Calculated properties

2H-SiC [P63mc], +3% biaxial strain in the (0001) plane, other dimensions held by GW (G0W0 from PBE) -> computed electronic band gap 3.27 eV; vs expt.: unstrained SiC (2H, P63mc): band gap 3.33 eV (indirect, exciton gap)
Li<sub>5</sub>CuN<sub>2</sub> [Immm] by HSE -> computed electronic band gap 1.25 eV
Cs<sub>2</sub>AsF<sub>5</sub> [I4mm] by PBE0 -> computed electronic band gap 6.82 eV
Ca<sub>5</sub>Pb<sub>3</sub> [P6<sub>3</sub>/mcm] by r2SCAN+rVV10 -> computed electronic band gap 0.00 eV
BaMg<sub>2</sub>Sb<sub>2</sub> [P-3m1], at 3 GPa by LDA (VWN) -> computed electronic band gap 0.78 eV
Rb<sub>2</sub>MgSnCl<sub>6</sub> [P2<sub>1</sub>] by HSE -> computed electronic band gap 3.12 eV
Sr6Si2NH [C2/m] by HSE -> computed electronic band gap 0.99 eV
rutile MgF<sub>2</sub> [P4<sub>2</sub>/mnm], uniaxial strain ε = +2% along [001] by GW (G0W0 from LDA) -> computed electronic band gap 11.57 eV; vs expt.: unstrained MgF2 (P42/mnm): band gap 12.2 eV